SiI2 (space group R-3m) by DD-r2SCANH with spin-orbit coupling => difference between the lowest direct and fundamental band gaps (E_dir − Eg) in DD-r2SCANH 0.06 eV